Simulation summary

the calcium scandium molybdenum oxide CaSc<sub>2</sub>MoO<sub>6</sub> (space group P1, No. 1) was studied in r²SCAN+U, where its average QTAIM charge of Ca equals 1.58 e, its average QTAIM charge of Sc equals 2.09 e, its average QTAIM charge of Mo equals 2.32 e and its average QTAIM charge of O equals -1.35 e. La<sub>4</sub>As<sub>3</sub>Se (space group Pmmm, No. 47) was studied in r²SCAN+rVV10, where its average QTAIM charge of La equals 1.65 e, its average QTAIM charge of As equals -1.73 e and its average QTAIM charge of Se equals -1.41 e. Within r²SCAN+rVV10, C7H7CaNO6 (space group C2/c, #15) is found to have an average QTAIM charge of Ca of 1.65 e, an average QTAIM charge of C of 0.65 e, an average QTAIM charge of O of -1.29 e, an average QTAIM charge of N of -1.35 e and an average QTAIM charge of H of 0.41 e. Within DFT-r2SCAN, the Sc-Au compound Sc<sub>3</sub>Au<sub>2</sub> (space group P4/mbm, No. 127) is found to have an average QTAIM charge of Sc of 1.44 e and an average QTAIM charge of Au of -2.16 e. Within DFT-r2SCAN, the copper indium sulfide CuIn<sub>2</sub>S<sub>4</sub> (space group Fd-3m, No. 227) is found to have an average QTAIM charge of Cu of 0.69 e, an average QTAIM charge of In of 1.42 e and an average QTAIM charge of S of -0.88 e. the thallium actinium sulfide Tl<sub>5</sub>AcS<sub>4</sub> (space group C2/m, No. 12) was studied in r²SCAN+rVV10, where its average QTAIM charge of Tl equals 0.51 e, its average QTAIM charge of Ac equals 2.04 e and its average QTAIM charge of S equals -1.15 e. selenospinel Rh<sub>2</sub>CuSe<sub>4</sub> was studied in DFT-r2SCAN, where its average QTAIM charge of Cu equals 0.46 e, its average QTAIM charge of Rh equals 0.35 e and its average QTAIM charge of Se equals -0.29 e. Within r²SCAN+rVV10, C<sub>9</sub>H<sub>15</sub>NO<sub>2</sub> (space group P1, No. 1) is found to have an average QTAIM charge of C of 0.32 e, an average QTAIM charge of H of 0.06 e, an average QTAIM charge of O of -1.24 e and an average QTAIM charge of N of -1.33 e. Within r²SCAN+rVV10, the copper tin telluride Cu<sub>2</sub>SnTe<sub>3</sub> (space group Fdd2, No. 43) is found to have an average QTAIM charge of Cu of 0.20 e, an average QTAIM charge of Sn of 0.73 e and an average QTAIM charge of Te of -0.38 e. Y8CuGe5 (space group I-4) was studied in DFT-r2SCAN, where its average QTAIM charge of Y equals 1.58 e, its average QTAIM charge of Cu equals -1.80 e and its average QTAIM charge of Ge equals -2.17 e. ordered PdIn<sub>0.25</sub>Al<sub>0.75</sub> (space group R3, No. 146) was studied in DFT-r2SCAN, where its average QTAIM charge of Pd equals -1.43 e, its average QTAIM charge of In equals 0.56 e and its average QTAIM charge of Al equals 1.72 e. the thallium copper niobium sulfide TlCu<sub>2</sub>NbS<sub>4</sub> (space group Ama2, No. 40) was studied in DFT-r2SCAN, where its average QTAIM charge of Tl equals 0.72 e, its average QTAIM charge of Cu equals 0.49 e, its average QTAIM charge of Nb equals 1.78 e and its average QTAIM charge of S equals -0.87 e. the Ti-Nb-Au compound TiNbAu (space group P2<sub>1</sub>/m, No. 11) was studied in DFT-r2SCAN, where its average QTAIM charge of Ti equals 1.17 e, its average QTAIM charge of Nb equals -0.06 e and its average QTAIM charge of Au equals -1.11 e. Y5Sc (space group Cm) was studied in DFT-r2SCAN, where its average QTAIM charge of Y equals 0.17 e and its average QTAIM charge of Sc equals -0.36 e. Cr5O9 (space group P-1) was studied in r²SCAN+U, where its average QTAIM charge of Cr equals 2.00 e and its average QTAIM charge of O equals -1.11 e. OsRb<sub>2</sub>O<sub>2</sub>Cl<sub>4</sub> (space group I4/mmm, No. 139) was studied in r²SCAN+rVV10, where its average QTAIM charge of Rb equals 0.88 e, its average QTAIM charge of Os equals 2.13 e, its average QTAIM charge of O equals -0.81 e and its average QTAIM charge of Cl equals -0.57 e. Within r²SCAN+rVV10, C<sub>13</sub>H<sub>12</sub>Cl<sub>2</sub>N<sub>4</sub>OPb (space group P-1, No. 2) is found to have an average QTAIM charge of Pb of 1.37 e, an average QTAIM charge of C of 0.33 e, an average QTAIM charge of O of -1.24 e, an average QTAIM charge of N of -1.09 e, an average QTAIM charge of H of 0.12 e and an average QTAIM charge of Cl of -0.72 e. Rh2AuZn9 (space group P4/mmm) was studied in DFT-r2SCAN, where its average QTAIM charge of Rh equals -0.68 e, its average QTAIM charge of Au equals -0.86 e and its average QTAIM charge of Zn equals 0.25 e. Within DFT-r2SCAN, TiCo2Cu (space group Fm-3m) is found to have an average QTAIM charge of Ti of 1.35 e, an average QTAIM charge of Co of -0.50 e and an average QTAIM charge of Cu of -0.34 e.